Calculated properties

| Formula | Symmetry | System | Theory | Remark | Result |
|---|---|---|---|---|---|
| cubic Ir2CuGa | Fm-3m | on the lattice of Ir2CuAl | r2SCAN meta-GGA | - | lowest zone-center optical phonon frequency (negative if imaginary) 130.7 cm^-1 |
| orthorhombic cobalt digermanide | Cmce | +0.75% biaxial strain in the (001) plane | GGA-PBEsol | - | lowest zone-center optical phonon frequency (negative if imaginary) 111.3 cm^-1 |
| rhombohedral Ti2Sn3C5 | R3m | - | r2SCAN meta-GGA | - | lowest zone-center optical phonon frequency (negative if imaginary) 69.33 cm^-1; average κ_L at 300 K 62.78 W/(m K); in-plane (⊥ c) lattice thermal conductivity at 300 K 81.75 W/(m K); isotopically pure lattice thermal conductivity κ_pure at 300 K, averaged over x, y and z 80.80 W/(m K) |
| hexagonal ScAuSn | P-6m2 | - | PET-MAD-S 1.6 (machine-learned potential) | - | lowest zone-center optical phonon frequency (negative if imaginary) 35.32 cm^-1 |
| trigonal TiCo2PtSi5 | P3m1 | - | PET-OMat-S (machine-learned potential) | - | lowest zone-center optical phonon frequency (negative if imaginary) 78.68 cm^-1 |
| monoclinic PbSnSSe | P2/m | - | PET-OMat-S (machine-learned potential) | - | lowest zone-center optical phonon frequency (negative if imaginary) -68.04 cm^-1 |
| tetragonal YbNi2Si2 | I4/mmm | -1.5% biaxial strain in the (100) plane | GGA-PBEsol | - | lowest zone-center optical phonon frequency (negative if imaginary) 135.5 cm^-1 |
| monoclinic CuC4N2H4Cl2 | C2/m | at 6 GPa | r²SCAN+D3(BJ) | doubtful | lowest zone-center optical phonon frequency (negative if imaginary) 119.2 cm^-1 |